Simulation summary

fluorite-type copper dialuminide was studied in r²SCAN+SOC, where its conventional cell volume equals 188.6 Å³ and its number of formula units Z equals 4.